First-principles data

Task: estimate the PBE result for K2Te [Fm-3m].
Answer: unit cell volume (Z = 4) 557.6 Å³ and volume per atom 46.47 Å³